DFT results

r2SCAN+rVV10 predicts that B2 C1 S2 Si1 (P3m1, No. 156) has a volume of the conventional unit cell of 227.7 Å³, a number of formula units Z of 3 and a volume per atom of 12.65 Å³. PBE gives Pt4GeSi (C2/m) a volume of the conventional unit cell of 385.8 Å³, a number of formula units Z of 4 and a volume per atom of 16.07 Å³. SG4 predicts that Mg4S2SeTe (Cm) has a volume of the conventional unit cell (16 atoms) of 410.8 Å³. HSE06 gives Cd2 Mg2 S1 Te3 (Cm, No. 8) a volume of the conventional unit cell of 503.1 Å³ and a number of formula units Z of 2. PBEsol predicts that Zn5Se3Te2 (C2/m) has a volume of the conventional unit cell of 403.8 Å³ and a number of formula units Z of 2. r2SCAN+rVV10 predicts that CaCdSn (P-62m) has a volume of the conventional unit cell (Z = 3) of 234.3 Å³. HSE06 predicts that Bi2 O4 Zn1 (C2/m, No. 12) has a volume of the conventional unit cell of 226.2 Å³ and a number of formula units Z of 2. PET-OMAD-S (machine-learned potential) gives Cu2 Pd1 Zn1 (Fm3̄m, No. 225) a volume of the conventional unit cell (Z = 4) of 202.6 Å³ and a volume per atom of 12.66 Å³. PET-MAD-S 1.6 (machine-learned potential) gives InAl2P3 (P3m1) a volume of the conventional unit cell (6 atoms) of 133.1 Å³. LDA gives stannite Cu₂HgSiTe₄ a volume of the conventional unit cell of 425.7 Å³, a number of atoms in the cell of 16 and a volume per atom of 26.60 Å³. r2SCAN gives ordered Mg₀.₂₅Zn₀.₇₅Se₀.₂₅Te₀.₇₅ (Pmm2, No. 25) a volume of the conventional unit cell (8 atoms) of 225.1 Å³. r2SCAN gives Nb3 Ti1 (Immm, No. 71) a volume of the conventional unit cell of 142.1 Å³ and a number of formula units Z of 2.